Calculated properties

NiFeTeO6 (P42nm) by r2SCAN+U => highest spin moment in any atom-centred sphere 3.90 μ_B, energy of the most stable non-altermagnetic spin configuration with respect to the most stable altermagnetic one -13 meV per magnetic atom
Sn₃AlCa₄ (Pmm2) by r2SCAN meta-GGA => E_form -0.66 eV atom⁻¹
Dion–Jacobson Ta₂NdCsO₇ (P4/mmm) by r2SCAN meta-GGA => electron mass m* in the basal (ab) plane 0.34 m_0
AuBaSeF (Cmme), (111)-oriented surface, terminated by a half layer of Au over Se by r2SCAN meta-GGA => isotropic surface stress f (tensile positive) 0.6 N/m
I2Br (C2), +1% uniaxial strain along [100], other dimensions held by HSE06+D3 (remark: doubtful: it relaxed to a cell whose proportions differ from the given one's by over 8%) => calculated minimum direct band gap 2.546 eV, directionally averaged hole effective mass (harmonic mean) 1.311 m_0, strain energy 0.001 meV per atom, stress along the uniaxial loading direction (positive for tension) 0.050 GPa
Al₃InP₄ (P4̄3m) by r2SCAN meta-GGA => mean linear CTE at 300 K 3.9 ppm/K, average linear thermal expansion coefficient between 300 and 1000 K 4.9 ppm/K, mean linear CTE at 300 K (full QHA) 4.0 ppm/K, mode-averaged Grüneisen parameter ⟨γ⟩ at T = 300 K 0.61, isochoric temperature derivative of pressure at 300 K 0.98 MPa/K, volumetric expansion from zero-point vibrations relative to the static lattice 0.48 % of volume
PdHf₅ (P4/mmm) by DFT (PBEsol) (remark: without LO-TO splitting) => top zone-centre optical mode 145 cm-1
CuPdRh2O6 (Cmmm) by HSE06 hybrid DFT => largest magnitude of the magnetisation integrated over one Cu-centred atomic sphere 0.75 μ_B, largest magnitude of the magnetisation integrated over one Rh-centred atomic sphere 0.38 μ_B, largest magnitude of the magnetisation integrated over one O-centred atomic sphere 0.20 μ_B, largest magnitude of the magnetisation integrated over one Pd-centred atomic sphere 0.20 μ_B
Mn2SiO3(OH)2·H2O (Pca21) by r2SCAN+U+rVV10 and HSE06 => highest infrared-active longitudinal optical mode frequency 3720 cm-1
TeOF₂ (Pca2₁) by r2SCAN+rVV10 => E_form -1.80 eV atom⁻¹
pyrite CuS₂(100) contact to monoclinic Al₂O₃(100) by r2SCAN+rVV10 with HSE06 band edges (remark: this method failed a lab check: a barrier's change between two metals on one substrate) => Ec − EF at the interface 4.35 eV, EF − Ev at the interface 2.28 eV
CeBi2Cu2O4S2 (I4/mmm) by r2SCAN meta-GGA => average QTAIM charge of Ce 2.37 e, average QTAIM charge of Bi 1.85 e, average QTAIM charge of Cu 0.50 e, average QTAIM charge of O -1.26 e, average QTAIM charge of S -1.02 e
K₂H₅F₇ (P2₁/c) by r2SCAN meta-GGA => hole effective mass along c 22 m_0
Ag2Cu2TiS4 (I-42m) by HSE06 hybrid DFT (remark: without LO-TO splitting) => top zone-centre optical mode 427 cm-1
PaLiNaS₃ (P2₁/m) by r2SCAN meta-GGA => volume 22.6 Å³/atom
Zn₂La (P6̄2m) by r2SCAN meta-GGA => lanthanum 5d occupation number per atom 2.9, barycentre of the filled part of the La 5d band referenced to the Fermi energy -1.69 eV, lanthanum 4f occupation number per atom 0.2, barycentre of the filled part of the La 4f band referenced to the Fermi energy -1.02 eV, zinc 3d occupation number per atom 9.9, barycentre of the filled part of the Zn 3d band referenced to the Fermi energy -7.20 eV
Fm-3m PaN(100) on F-43m BP(110) by r2SCAN+rVV10 with HSE06 band edges (remark: this method failed a lab check: a barrier's change between two metals on one substrate) => Ec − EF at the interface 1.26 eV, EF − Ev at the interface 0.69 eV
SnC (P4₂/mnm), +1% [001] uniaxial strain by DFT (PBEsol) => lowest zone-center optical phonon frequency (negative if imaginary) 45.63 cm-1
C₆H₁₂O₄·H₂O (C2) by r2SCAN+rVV10 => average QTAIM charge of C 0.34 e, average QTAIM charge of H 0.29 e, average QTAIM charge of O -1.22 e
Ti₃Se (I4̄) by r2SCAN meta-GGA => second-order elastic constant C16 -1.2 GPa
Hg₆S₅Se (C2/m) by HSE06 hybrid DFT => E_form -0.03 eV atom⁻¹
CuRuY (Imma) by HISS (remark: without LO-TO splitting) => top zone-centre optical mode 253 cm-1
cubic Cu₃NbSe₄(100) with a cubic RuS₂(100) overlayer by r2SCAN+rVV10 => closest atomic contact across the interface 2.28 Å
Al₂Ba₃Sb₄ (C2/c) by HSE06 hybrid DFT => volume 36.3 Å³/atom